Q: What does DFT-PBEsol give for silver tetracyanoborate (space group P-43m, No. 215) (+1.6% isotropic strain within the (001) plane)?
A: The median energy of optical transitions is 7.561 eV, the total energy per atom referenced to zero strain is 0.372 meV/atom and the ⟨σ∥⟩ (tension positive) is 0.225 GPa.